First-principles data

Within r2SCAN+U, FeF3 [P63/mmc] is found to have a volume of the conventional unit cell of 259.5 Å³, a number of atoms in the cell of 16 and a volume per atom of 16.22 Å³.
thallium lead iodide (TlPbI₃) [Cmcm] was studied in PBEsol, where its unit cell volume equals 793.1 Å³ and its number of atoms in the cell equals 20.
Rb₄LiMn₃F₁₂ (rubidium lithium manganese fluoride) [Im-3m] was studied in r2SCAN+U, where its unit cell volume equals 579.6 Å³ and its number of atoms in the cell equals 40.
Pt2GeSi [Pmn21] was studied in PET-OMAD-S (machine-learned potential), where its volume of the unit cell equals 124.0 Å³ and its number of formula units Z equals 2.